First-principles data

Zr$_5$Co$_3$Cu in I4mm | DFT-r2SCAN (remark: the magnetic order is undecided) | net magnetic moment 0.00 μB/formula unit
LaMn$_2$SiN in Cmcm | MS1 | net magnetic moment 0.00 μB/formula unit
Zr$_3$GeC in Cmcm | DFT-r2SCAN | net magnetic moment 0.00 μB/formula unit
V$_2$NiPd$_3$ in Pmm2 | DFT-r2SCAN | net magnetic moment 0.00 μB/formula unit
Ca2P2Se6 in P21/c | r2SCAN+rVV10 | net magnetic moment 0.00 μB/formula unit
CuIn$_3$Te$_5$ in C2 | r2SCAN+rVV10 | net magnetic moment 0.00 μB/formula unit
Mg$_2$ZnTe$_3$ in Cmc2$_1$ | DFT-HSE06 | net magnetic moment 0.00 μB/formula unit
CuTe$_5$ in Cmcm | rev-vdW-DF2 | net magnetic moment 0.00 μB/formula unit
CoFe in Cmmm | SCAN | net magnetic moment 4.65 μB/formula unit
ScTiCu$_3$ in I4mm | DFT-r2SCAN | net magnetic moment 1.04 μB/formula unit
Mn3Ni2Ga in Pmmm | DFT-r2SCAN | net magnetic moment 10.33 μB/formula unit
Co$_3$O(PO$_4$)$_2$(OH) in P1 | r2SCAN+U | net magnetic moment 0.00 μB/formula unit